## orthorhombic ReF6
r2SCAN+rVV10 results
total magnetic moment: 1.00 μB/formula unit

## Fe5F12 (Cmmm)
r2SCAN+U results
remark: the magnetic order is undecided
magnetic moment: 6.00 μB per formula unit